Simulation summary

Crystal	Symmetry	Functional	Unit cell volume (Z = 2) [Å³]
HfGeSi2O8	I-4m2	PBEsol	242.5